First-principles data

Ba<sub>2</sub>LiAuAs<sub>2</sub> (P-6m2, No. 187) | HSE06 hybrid DFT | lowest optical phonon at the zone centre (negative if imaginary) 58.84 cm⁻¹
Ga<sub>5</sub>N<sub>2</sub>As<sub>3</sub> (R3m, No. 160), 6 GPa | MACE-MPA-0 (machine-learned potential) | lowest optical phonon at the zone centre (negative if imaginary) 38.24 cm⁻¹
LaNi<sub>2</sub>Al<sub>3</sub> (P6/mmm, No. 191) | PET-OMAD-S (machine-learned potential) | lowest optical phonon at the zone centre (negative if imaginary) 100.9 cm⁻¹
Cu<sub>4</sub>Ni<sub>2</sub>Sn<sub>3</sub>Sb<sub>3</sub> (R32, No. 155), +3% (11-20) biaxial strain, out-of-plane dimension fixed | PET-OMat-S (machine-learned potential) | lowest optical phonon at the zone centre (negative if imaginary) 62.00 cm⁻¹
Mn<sub>2</sub>NiSi (P4/mmm, No. 123) | PET-OMat-S (machine-learned potential) | lowest optical phonon at the zone centre (negative if imaginary) 182.7 cm⁻¹
Ra2ScBiO6 (Fm-3m) | PET-MAD-S 1.6 (machine-learned potential) | lowest optical phonon at the zone centre (negative if imaginary) 24.62 cm⁻¹
V<sub>8</sub>Cr (I4/mmm, No. 139) | MACE-MPA-0 (machine-learned potential) | lowest optical phonon at the zone centre (negative if imaginary) 151.2 cm⁻¹
Ag<sub>2</sub>CdSiSe<sub>3</sub>Te (Cm, No. 8), (100) plane strained biaxially by +1.5% | HSE06 hybrid DFT | lowest optical phonon at the zone centre (negative if imaginary) 32.12 cm⁻¹
CdMg<sub>3</sub>S<sub>2</sub>Te<sub>2</sub> (Pm, No. 6), (001) plane strained biaxially by +1.5% | r2SCAN meta-GGA | lowest optical phonon at the zone centre (negative if imaginary) 44.27 cm⁻¹ | mean electronic relative permittivity 4.901 | long-wavelength refractive index (mean over directions) 2.214
KInS2 (P3m1) | PET-OMat-S (machine-learned potential) | lowest optical phonon at the zone centre (negative if imaginary) 62.96 cm⁻¹
ScPb (Cmcm, No. 63) | r2SCAN meta-GGA | lowest optical phonon at the zone centre (negative if imaginary) 39.12 cm⁻¹
Ru<sub>2</sub>TiCN<sub>2</sub> (I4/mmm, No. 139) | PET-OMat-S (machine-learned potential) | lowest optical phonon at the zone centre (negative if imaginary) -313.3 cm⁻¹
Sc2SbTe (P-6m2) | DFT (PBEsol) | lowest optical phonon at the zone centre (negative if imaginary) 118.8 cm⁻¹ | resistivity from phonons at 300 K (in the basal plane) 24.94 μΩ cm | resistivity from phonons at 300 K (along c) 17.77 μΩ cm | electron-phonon coupling constant λ 0.181 | electrons' mean free path at 300 K 9.891 nm
K<sub>2</sub>PtP<sub>2</sub> (Cmcm, No. 63) | HSE06 hybrid DFT | lowest optical phonon at the zone centre (negative if imaginary) 35.22 cm⁻¹
ScTiSi (P4/nmm, No. 129) | DFT (PBEsol) | lowest optical phonon at the zone centre (negative if imaginary) 163.5 cm⁻¹ | resistivity from phonons at 300 K (in the basal plane) 36.03 μΩ cm | resistivity from phonons at 300 K (along c) 118.1 μΩ cm | electron-phonon coupling constant λ 0.342 | electrons' mean free path at 300 K 3.826 nm
Rb<sub>3</sub>CrTe<sub>4</sub> (I-43m, No. 217) | SevenNet-l3i5 (machine-learned potential) | lowest optical phonon at the zone centre (negative if imaginary) 12.47 cm⁻¹